compound & symmetry & system & theory & remark & result \\
\hline
Rh$_2$Pd$_3$ & No. 139 & - & DFT (PBEsol) & - & min. optical phonon freq. at Γ (imag. as negative) 93.63 cm⁻¹ \\
CuNi7S16 & P-1 & - & HSE06 hybrid DFT & - & computed bandgap 0.71 eV \\
Sc$_4$GeTe$_4$ & No. 12 & - & r2SCAN+rVV10 & - & DOS at E$_F$ 0.090 per eV per atom \\
ZnTiP2O8 & C2/m & - & DFT (PBEsol) & - & reciprocal of the direction-averaged inverse hole effective mass 2.025 m_0 \\
tetragonal Na$_3$PS$_4$ & - & - & r2SCAN + spin-orbit coupling & - & valence-band spin splitting 0.00 meV; conduction-band spin splitting 0.00 meV \\
Ag$_5$SbS$_4$(110) deposited on GeSb$_2$Te$_4$(0001) & - & - & r2SCAN+rVV10 with HSE06 band edges & - & valence-band edge of Ag$_5$SbS$_4$ above that of GeSb$_2$Te$_4$ -1.33 eV \\
Cs$_2$Hg$_3$F$_8$ & No. 12 & - & r2SCAN meta-GGA & - & hole mass parallel to the c-axis 2.7 m_0; b-axis hole effective mass 16 m_0 \\
ordered Sr$_{0.5}$Ca$_{0.5}$La & No. 99 & - & r2SCAN meta-GGA & - & net magnetic moment μ 0.00 μB/atom \\
C9H6BrNO & C2/c & - & r2SCAN+rVV10 & - & cell volume per atom 10.5 Å^3/atom \\
BaC$_8$ & No. 191 & - & r2SCAN meta-GGA & - & free-carrier plasma frequency 4.74 eV; rms band velocity at the Fermi level 7.07 ×10⁵ m/s; resistivity–mean free path product (ρλ) 17.1 ×10⁻¹⁶ Ω m²; lowest Drude plasma frequency 1.60 eV; plasma frequency along the direction where it is highest 5.70 eV; resistivity × MFP along the best axis 12.2 ×10⁻¹⁶ Ω m² \\
Bi$_2$S$_6$O$_{21}$ & No. 2 & interstitial hydrogen, at the allowed chemical potentials that minimize its formation energy & r2SCAN+rVV10 with HSE06 band edges & - & formation energy with the Fermi level at midgap 0.70 eV \\
PbMn$_3$I$_8$ & No. 166 & - & r2SCAN+U+rVV10 & - & computed minimum direct band gap 3.02 eV; computed E$_g$^SOC 2.63 eV \\
LaScCu3 & Cmcm & - & r2SCAN meta-GGA & - & width of the hyperbolic region 0.00 eV; average interband ε₂ between 800 and 2500 nm 50 \\
ordered Sn$_{0.75}$Ge$_{0.25}$Se & No. 6 & uniaxial [010] strain of -2.25%, laterally clamped & r2SCAN+rVV10 & without LO-TO splitting & highest Γ-point phonon frequency 212 cm⁻¹ \\
amorphous Ge$_{22}$Te$_{46}$Se$_{32}$ (at.%) & - & - & r2SCAN+rVV10 & a learned potential made the glass & harmonic specific heat at 500 K 0.246 J/(g K); harmonic specific heat at 600 K 0.247 J/(g K) \\
wolframite-type FeWO$_4$ & - & - & PBE+D3 & D3 may have made this false & computed minimum direct band gap 0.07 eV \\
Na$_2$HPO$_3$ & No. 14 & - & r2SCAN meta-GGA & - & energy above hull (E$_{hull}$) 0.0 meV atom⁻¹; cohesive energy E$_c$ 4.34 eV/atom; mass density 2.50 g/cc \\
Ca$_3$SnH$_2$ & No. 63 & - & r2SCAN + spin-orbit coupling & The undoped crystal's own electrons and holes change the coefficient by 10 μV/K or more up to 10¹⁹ per cm³ at 600 K and up to 10²⁰ at 900 K, and the second set's often at heavier doping and lower temperature too. Those values, of which some even have their sign reversed, hang on the gap, and on giving electrons and holes the same relaxation time. r2SCAN usually makes a gap too narrow. HSE06 gives these bands a gap of 0.51 eV & undoped a-axis Seebeck coefficient at 300 K 465 μV/K; undoped a-axis Seebeck coefficient at 600 K 200 μV/K; undoped a-axis Seebeck coefficient at 900 K 64 μV/K; b-axis Seebeck coefficient α$_b$ (undoped, T = 300 K) -339 μV/K; b-axis Seebeck coefficient α$_b$ (undoped, T = 600 K) -205 μV/K; b-axis Seebeck coefficient α$_b$ (undoped, T = 900 K) -152 μV/K \\
Mg$_2$Al$_2$Se$_5$ & No. 164 & selenium interstitial & HSE06 hybrid DFT & further charges may be stable & (+/2+) double donor level above the valence band 0.31 eV; (+/2+) double donor level below the conduction band 1.83 eV; (0/+) donor level above the valence band 0.72 eV; (0/+) donor level below the conduction band 1.42 eV; (2-/0) transition level above the valence band 1.18 eV; (2-/0) transition level below the conduction band 0.95 eV \\
Ti$_4$RhAg & No. 123 & - & WC & - & density of states N(E) averaged over approximately E$_F$ ± 0.2 eV 0.593 states/eV per atom \\
Na$_2$Li$_2$ZrSe$_4$ & No. 12 & - & r2SCAN meta-GGA & - & cell volume per atom 22.3 Å^3/atom \\
TiVCu & No. 129 & - & r2SCAN + spin-orbit coupling & - & orbital moment of Ti for c-axis magnetisation -0.003 μB; orbital moment of V for c-axis magnetisation -0.012 μB; Ti orbital magnetic moment (spin quantization axis along [110]) -0.003 μB; V orbital magnetic moment (spin quantization axis along [110]) -0.013 μB \\
Rb$_4$AgCu$_3$F$_{12}$ & No. 139 & - & r2SCAN meta-GGA & - & energy above hull (E$_{hull}$) 5 meV atom⁻¹; cohesive energy E$_c$ 3.72 eV/atom; mass density 4.95 g/cc \\
TaCu & No. 221 & - & r2SCAN meta-GGA & - & density of states N(E) averaged over approximately E$_F$ ± 0.2 eV 0.361 states/eV per atom \\
AcSbF8 & P21/m & - & r2SCAN meta-GGA & - & electron effective mass along a direction 19° from [001] 0.86 m_0; electron effective mass along [010] 0.95 m_0; electron effective mass at 19° from the normal to the bc plane 1.1 m_0 \\
C$_2$PN$_3$Cl$_4$ & No. 63 & - & r2SCAN+rVV10 & - & V$_{zz}$(C) -2.53 ×10²¹ V/m²; quadrupole asymmetry parameter for carbon 0.49; V$_{zz}$(P) 3.73 ×10²¹ V/m²; quadrupole asymmetry parameter for phosphorus 0.18 \\
ordered Hf$_{0.5}$Zr$_{0.5}$Cu$_2$Al & No. 187 & - & r2SCAN meta-GGA & - & CIE 1976 lightness 77; color coordinate a* -2; b* value 1; CIE 1976 a,b chroma 2 \\
ordered Mg$_{0.375}$Zn$_{0.625}$O & No. 6 & neutral oxygen vacancy (site 3 of 8), 32-atom cell, chemical potentials of the pure elements & DFT-LDA & doubtful: it includes the strain energy of another functional's geometry & E$_{form}$ 5.63 eV \\
Cs$_2$PtH$_4$ & No. 136 & - & r2SCAN meta-GGA & - & elastic constant C$_{11}$ 23.7 GPa; elastic constant C$_{12}$ 10.6 GPa; elastic constant C$_{13}$ 9.3 GPa; elastic constant C$_{33}$ 18.5 GPa; elastic constant C$_{44}$ 4.0 GPa; elastic constant C$_{66}$ 5.9 GPa \\
CeYO$_2$Te & No. 107 & - & r2SCAN meta-GGA & - & V$_{zz}$(Y) 8.94 ×10²¹ V/m²; quadrupole asymmetry parameter for yttrium 0.04; V$_{zz}$(O) -1.12 ×10²¹ V/m²; quadrupole asymmetry parameter for oxygen 0.07; magnitude of e²qQ/h at the O site 0.693 MHz; highest ν$_{NQR}$(O) 0.208 MHz \\
Li2Mg2NiPtIn2 & P-4m2 & - & r2SCAN meta-GGA & - & DOS at E$_F$ 0.34 per eV per atom \\
YCuSe$_2$ & No. 10 & yttrium interstitial, at the allowed chemical potentials that minimize its formation energy & r2SCAN with HSE06 band edges & - & formation energy in the +3 charge state with the Fermi level at the valence band maximum 0.69 eV; formation energy in the +1 charge state with the Fermi level at the valence band maximum 3.16 eV; formation energy in the 0 charge state with the Fermi level at the valence band maximum 4.74 eV \\